Calculated properties

Formula; Theory; Remark; Result
amorphous Sn65In20W15 oxide; r2SCAN with HSE06's shift; a learned potential made the glass; "theoretical Eg (Tauc) 2.972 eV; refractive index at 633 nm 2.061"
a-HfTaAlOx (Hf:Ta:Al = 56:27:17); r2SCAN with HSE06's shift; a learned potential made the glass; "theoretical Eg (Tauc) 5.091 eV; refractive index at 633 nm 2.027"
a-Ge–As–Te–Se (17 at.% Ge, 18 at.% As, 33 at.% Te and 32 at.% Se); r2SCAN with HSE06's shift; "a learned potential made the glass; this method failed a lab check: Tauc gap, between like materials"; theoretical Eg (Tauc) 1.02 eV
amorphous Sb38Ge27S35; r2SCAN with HSE06's shift; "a learned potential made the glass; this method failed a lab check: Tauc gap, between like materials"; theoretical Eg (Tauc) 0.526 eV
amorphous As25In5Se70; r2SCAN with HSE06's shift; "a learned potential made the glass; this method failed a lab check: Tauc gap, between like materials"; theoretical Eg (Tauc) 1.506 eV
amorphous Ge47Te53; r2SCAN with HSE06's shift; "a learned potential made the glass; this method failed a lab check: Tauc gap, between like materials"; theoretical Eg (Tauc) 0.378 eV
amorphous Hf51Mg38Si11 oxide; r2SCAN with HSE06's shift; a learned potential made the glass; "theoretical Eg (Tauc) 5.737 eV; refractive index at 633 nm 1.897"
amorphous tantalum titanium oxide (Ti/(Ta+Ti) = 0.12); r2SCAN with HSE06's shift; a learned potential made the glass; "theoretical Eg (Tauc) 4.44 eV; refractive index at 633 nm 2.167"